PBE+D3(BJ) gives SSeW (Imm2) a volume of the unit cell of 448.0 Å³ and a number of formula units Z of 8.

r2SCAN gives the gold aluminum oxide Au2Al3O6 (P-62m) a volume of the unit cell of 255.6 Å³, a number of atoms in the cell of 22 and a volume per atom of 11.62 Å³.

vdW-DF3-opt1 predicts that intermetallic MgY2Cu (Cmmm) has a volume of the unit cell of 187.4 Å³ and a number of formula units Z of 2.

r2SCAN predicts that the titanium tantalum phosphide Ti2TaP2 (P4/mbm) has a volume of the unit cell (Z = 2) of 146.2 Å³ and a volume per atom of 14.62 Å³.

SevenNet-0 (machine-learned potential) predicts that BaDyO6SbSr (F-43m) has a volume of the unit cell of 605.3 Å³ and a number of atoms in the cell of 40.

r2SCAN predicts that CuIn2P5 (I-4) has a volume of the unit cell (16 atoms) of 336.5 Å³.

PBEsol gives monoclinic GaAlO3 (C2/m) a volume of the unit cell (Z = 4) of 202.1 Å³.

r2SCAN predicts that intermetallic La2AgIn3 (P3m1) has a volume of the unit cell (Z = 1) of 167.2 Å³ and a volume per atom of 27.86 Å³.